Simulation summary

monoclinic Rb2CaCe2S6 (C2/m) | r²SCAN+rVV10 | S 3p-band center vs. VBM (occupied states): -1.02 eV
monoclinic In6IBr5 (C2/m) | r²SCAN+rVV10 | Br 4p-band center vs. VBM (occupied states): -3.42 eV
rhombohedral ZnAlAsSe (R3m) | DFT (r2SCAN) | As 4p-band center vs. VBM (occupied states): -2.20 eV | number of 4p electrons per selenium atom in filled states: 5.0 | Se 4p-band center vs. VBM (occupied states): -2.93 eV
monoclinic Li3CuNp2S6 (C2/m) | DFT (r2SCAN) | S 3p-band center vs. VBM (occupied states): -2.88 eV
orthorhombic Cs2TlMgCl5 (Immm) | r²SCAN+rVV10 | Cl 3p-band center vs. VBM (occupied states): -1.05 eV
monoclinic CsPbBeCl5 (C2/c) | r²SCAN+rVV10 | Cl 3p-band center vs. VBM (occupied states): -1.91 eV
tetragonal LiPbSb (P4/nmm) | r²SCAN+rVV10 | Sb 5p-band center vs. VBM (occupied states): -2.15 eV
monoclinic Rb2SiTeSeS (C2/m) | r²SCAN+rVV10 | Te 5p-band center vs. VBM (occupied states): -0.93 eV | number of 4p electrons per selenium atom in filled states: 4.9 | Se 4p-band center vs. VBM (occupied states): -1.40 eV | number of 3p electrons per sulfur atom in filled states: 4.7 | S 3p-band center vs. VBM (occupied states): -3.10 eV
monoclinic CsBiCuBr5 (C2/c) | r²SCAN+rVV10 | Cu 3d-band center vs. VBM (occupied states): -0.64 eV | number of 4p electrons per bromine atom in filled states: 5.5 | Br 4p-band center vs. VBM (occupied states): -2.97 eV
monoclinic Ba2PaSb3 (C2/m) | r²SCAN+rVV10 | Sb 5s-band center vs. VBM (occupied states): -7.93 eV | number of 5p electrons per antimony atom in filled states: 4.1 | Sb 5p-band center vs. VBM (occupied states): -1.11 eV